DFT results

crystal  space group  system  theory  result
monoclinic La-Co compound La₅Co₂  C2/c  -  DFT-r2SCAN  La 5d partial density of states at the Fermi level per eV per La atom 0.72; La 4f partial density of states at the Fermi level per eV per La atom 0.071; Co 3d partial density of states at the Fermi level per eV per Co atom 0.44
monoclinic barium sulfide BaS₂  C2/c  -  r2SCAN+rVV10  hole effective mass at 12 degrees from the crystallographic a direction 0.95 m0; effective hole mass parallel to b 2.9 m0; valence-band hole effective mass at an angle of 12° to the reciprocal axis c* 6.4 m0
orthorhombic Cd1 S1 Se1 Zn1  Pna2₁  -  r2SCAN+rVV10  volume per atom 24 Å³/atom
tetragonal Ti-Nb-Ir compound TiNb₅Ir₂  P4̄m2  (0 0 1) slab, terminated by Nb₂Ir over Nb  DFT-r2SCAN  work function 4.4 eV